When Cs2RbBiF6 (space group Fm-3m) is calculated with DFT (r2SCAN), the cell volume is 945.0 Å³ and the number of atoms in the cell is 40.